Calculated properties

## K2AgSbS4 (space group I-4)
r²SCAN+rVV10 results
net magnetization: 0.00 μB per atom

## TiZr5N5 (space group C2/m)
PET-OMAD-S (machine-learned potential) results
enthalpy of formation: -1.81 eV per atom